When Y6InSi2 [Immm] is calculated with r²SCAN, the unit-cell volume (36 atoms) is 959.4 Å³.
When MgNbCu4 [F-43m] is calculated with r2SCAN+SOC, the unit cell volume is 327.9 Å³ and the number of formula units Z is 4.
We ran r²SCAN on Ga5Al3As8 [R3m] and found that its conventional cell volume (hexagonal axes) is 1094 Å³ and its number of formula units Z is 3.
We ran r²SCAN on La2CdCuSi2 [P-6m2] and found that its unit cell volume (Z = 1) is 140.3 Å³.
We ran SevenNet-l3i5+D3(BJ) (machine-learned potential) on LiHfNO [Pmmn] and found that its unit cell volume is 83.91 Å³ and its number of atoms in the cell is 8.
We ran PET-OMat-S (machine-learned potential) on CdHgSe2 [P3m1] and found that its volume of the conventional unit cell is 242.9 Å³ and its number of formula units Z is 2.
When Zr2Ir [I4/mcm] is calculated with PBE, the conventional cell volume is 244.9 Å³ and the number of formula units Z is 4.
We ran LDA on Cd4S3Se [Pmm2] and found that its cell volume (8 atoms) is 196.2 Å³.
When Ta3Ru [Pm-3n] is calculated with PBEsol, the cell volume (8 atoms) is 133.3 Å³ and the volume per atom is 16.66 Å³.
When Ni16CuSn3GePTeSe [I4mm] is calculated with r²SCAN, the unit cell volume is 625.9 Å³, the number of formula units Z is 2 and the volume per atom is 13.04 Å³.
We ran r²SCAN on CaTi2O5 [Cmcm] and found that its volume of the unit cell is 402.9 Å³ and its number of formula units Z is 4.
When ScAuC2 [Amm2] is calculated with WC, the volume of the unit cell is 107.6 Å³ and the number of atoms in the cell is 8.
When Ca2Tl2N [P-3m1] is calculated with r2SCAN+rVV10, the cell volume V (Z = 1) is 115.8 Å³.
We ran PBEsol on InGa3As4 [Pmm2] and found that its unit cell volume is 191.6 Å³ and its number of formula units Z is 1.
We ran MS-B86bl on InGa2AsP2 [I-4m2] and found that its unit cell volume (12 atoms) is 279.9 Å³ and its volume per atom is 23.32 Å³.
We ran PET-OMAD-S (machine-learned potential) on cubic gallium(III) antimonide and found that its unit cell volume (Z = 4) is 228.1 Å³.